Calculated properties

When KAg5Si3O9 (space group P2_12_12_1) is calculated with r2SCAN, the volume of the conventional unit cell (Z = 4) is 1039 Å³. We ran r2SCAN on Ga3PAs2 (space group Cc) and found that its volume of the conventional unit cell is 524.5 Å³, its number of atoms in the cell is 24 and its volume per atom is 21.85 Å³. When Sr2ZnH6 (space group P-3m1) is calculated with M06-SX, the volume of the conventional unit cell is 105.6 Å³ and the number of atoms in the cell is 9. When W2MoTe6 (space group P-6m2) is calculated with r2SCAN+rVV10, the volume of the conventional unit cell (Z = 1) is 240.1 Å³. We ran SevenNet-0 (machine-learned potential) on Ga2Al2P3Bi (space group P3m1) and found that its volume of the conventional unit cell (Z = 1) is 185.0 Å³. We ran PET-OMAD-S (machine-learned potential) on PbSnZnSe3 (space group I4mm) and found that its volume of the conventional unit cell (12 atoms) is 297.5 Å³. We ran LDA on PbSi2C3 (space group I-4m2) and found that its volume of the conventional unit cell is 144.7 Å³, its number of atoms in the cell is 12 and its volume per atom is 12.06 Å³. We ran PBEsol on Sc3TaO7 (space group C222_1) and found that its volume of the conventional unit cell is 506.3 Å³, its number of atoms in the cell is 44 and its volume per atom is 11.51 Å³. We ran PET-OMat-S (machine-learned potential) on diindium pentatelluride (space group I4/m) and found that its volume of the conventional unit cell is 516.6 Å³ and its number of atoms in the cell is 14. When ThIrP (space group P3m1) is calculated with PBEsol, the volume of the conventional unit cell is 58.14 Å³ and the number of formula units Z is 1. We ran PBEsol on La2SSeH2 (space group P-3m1) and found that its volume of the conventional unit cell (6 atoms) is 108.6 Å³ and its volume per atom is 18.11 Å³. We ran r2SCAN on MgBeSiC2 (space group P3m1) and found that its volume of the conventional unit cell (Z = 1) is 47.40 Å³. We ran r2SCAN on RbTlCuAuI4 (space group C2) and found that its volume of the conventional unit cell is 638.2 Å³, its number of atoms in the cell is 16 and its volume per atom is 39.89 Å³. When anticotunnite magnesium germanide is calculated with PBEsol, the volume of the conventional unit cell is 238.7 Å³, the number of atoms in the cell is 12 and the volume per atom is 19.89 Å³. When kesterite CuAgZnSnS4 is calculated with r2SCAN+SOC, the volume of the conventional unit cell is 340.9 Å³, the number of formula units Z is 2 and the volume per atom is 21.31 Å³. When ZrTiAs2Te2 (space group Imm2) is calculated with r2SCAN, the volume of the conventional unit cell is 260.4 Å³, the number of formula units Z is 2 and the volume per atom is 21.70 Å³. We ran MACE-MPA-0 (machine-learned potential) on Cs2Rb2TlBr5 (space group C2) and found that its volume of the conventional unit cell is 900.0 Å³ and its number of formula units Z is 2. When corundum-type Co4Nb2O9 is calculated with PBE+U, the volume of the conventional unit cell (30 atoms) is 336.3 Å³. When FeB (space group Cmcm) is calculated with r2SCAN, the volume of the conventional unit cell (8 atoms) is 64.40 Å³. We ran CHGNet 0.3.0 (machine-learned potential) on NiAs-type chromium monotelluride (space group P6_3/mmc) and found that its volume of the conventional unit cell (Z = 2) is 92.80 Å³. We ran PBE+U on NaFeAs3O9 (space group P-6c2) and found that its volume of the conventional unit cell (28 atoms) is 428.1 Å³ and its volume per atom is 15.29 Å³. When Re3B4C (space group P-6m2) is calculated with r2SCAN, the volume of the conventional unit cell (8 atoms) is 74.24 Å³. When RbPdCd3 (space group Imma) is calculated with r2SCAN+rVV10, the volume of the conventional unit cell (20 atoms) is 563.6 Å³. When GeO2 (space group Pn-3m) is calculated with B3LYP, the volume of the conventional unit cell is 65.82 Å³ and the number of atoms in the cell is 6. We ran r2SCAN+U on Sr6MgCo2WO14 (space group P4/n) and found that its volume of the conventional unit cell (Z = 2) is 616.8 Å³. When ScMo2Al4 (space group I4/mmm) is calculated with HISS, the volume of the conventional unit cell is 227.4 Å³ and the number of formula units Z is 2. When Na3Mg2PaTe6 (space group C2/m) is calculated with r2SCAN+rVV10, the volume of the conventional unit cell is 708.5 Å³ and the number of formula units Z is 2. We ran HSE06 on Fe3Rh4Si (space group I4/mmm) and found that its volume of the conventional unit cell (Z = 2) is 209.9 Å³. We ran PBEsol on W2AlB2 (space group Cmmm) and found that its volume of the conventional unit cell (Z = 2) is 110.1 Å³. We ran PBEsol on ZrAgSn (space group I4/mmm) and found that its volume of the conventional unit cell is 245.8 Å³ and its number of formula units Z is 4. When Cr3B4 (space group Immm) is calculated with MS2, the volume of the conventional unit cell (14 atoms) is 109.3 Å³. When La3Sn4 (space group Cmcm) is calculated with r2SCAN, the volume of the conventional unit cell is 877.5 Å³ and the number of atoms in the cell is 28.